DFT results

## SrPdAs (P-6m2)
LAK results
average electron speed at the Fermi level: 6.008 10⁵ m/s

## Pt2Sr3Si4 (C2/m)
r²SCAN results
computed fundamental gap including spin–orbit effects: 0.00 eV

## Sr2HFCl2 (P-4m2)
SevenNet-l3i5+D3(BJ) (machine-learned potential) results
lowest zone-centre optic mode frequency (negative when imaginary): 97.81 1/cm

## zinc-blende ZnSe (F-43m), +3.6% shear strain between [110] and [001]
DD-r²SCANH results
computed band gap: 2.48 eV
experiment: unstrained ZnSe (F-43m): band gap 2.6 eV (300 K)

## Ba3MgIn (Cmcm)
r²SCAN results
absorption cross section per particle volume (C_abs/V) for a small sphere immersed in water, 400 to 700 nm: 35 μm²/μm³
absorption cross section per particle volume (C_abs/V) for a small sphere immersed in water, 700 to 1350 nm: 7.7 μm²/μm³

## AuF4 (Fdd2)
HSE06+D3 results
total magnetic moment per atom: 0.00 μB/atom

## ZnRh4La2P3 (P-4m2)
r²SCAN results
Zn 3d orbital occupancy per atom: 9.9
occupied Zn 3d band center relative to the Fermi level: -7.77 eV
P 3p orbital occupancy per atom: 3.6
occupied P 3p band center relative to the Fermi level: -4.53 eV

## R3m BaTiO3(11-20) on P42/mnm SnO2(100)
r²SCAN+rVV10 results
work of separation W_sep: 1.50 J m-2
closest atomic contact across the interface: 2.01 Å
interfacial dipole energy: -1.79 eV

## CdIn6Ba2 (P-3m1)
OFR2 results
N(E) within ~0.2 eV of EF: 0.506 states/eV per atom

## NiAs-type BiRh
r²SCAN results
single-crystal elastic constant C11: 174 GPa
single-crystal elastic constant C12: 112 GPa
single-crystal elastic constant C13: 92.1 GPa
single-crystal elastic constant C33: 213 GPa
single-crystal elastic constant C44: 62.3 GPa

## ferroelectric LiNbO3 (R3c), Zr on Li's site, in the growth that favours it most
r²SCAN with HSE06 band edges results
remark: further charges may be stable
defect formation energy ΔHD,q (q = +3, EF = EV): -10.76 eV
defect formation energy ΔHD,q (q = +2, EF = EV): -6.55 eV

## Ru2ZnP (Cmcm)
r²SCAN results
CIELAB lightness L*: 73
CIELAB a*: 2
colour coordinate b*: 2
C*: 2

## Sn3Ni2Sr3 (C2/m)
r²SCAN results
modulus of rigidity (G): 21.1 GPa
E-modulus: 53.9 GPa
Poisson ratio: 0.28
D_calc: 5.62 g/cm³
incompressibility K: 38.7 GPa
A^U: 1.6

## Sb(01-15) deposited on Zn2V2O7(110)
r²SCAN+rVV10 results
closest atomic contact across the interface: 2.71 Å
interfacial dipole energy: -0.99 eV

## VSnF4 (C2/c)
r²SCAN+U results
single-crystal elastic constant C11: 78.3 GPa
single-crystal elastic constant C12: 43.4 GPa
single-crystal elastic constant C13: 44.5 GPa
single-crystal elastic constant C22: 79.0 GPa
single-crystal elastic constant C23: 45.1 GPa
single-crystal elastic constant C33: 108 GPa

## AgSiF6 (P-1), for T = 600 K
r²SCAN results
κ_lat: 1.8 W/(m K)
κL (isotopically pure): 1.8 W/(m K)
lattice thermal conductivity κL for 100 nm grains: 1.6 W/(m K)
phonon thermal diffusivity: 0.55 mm²/s
isochoric heat capacity per unit volume: 3.18 MJ/(m³ K)
anharmonic linewidth/frequency (heat-capacity-weighted, %): 7.8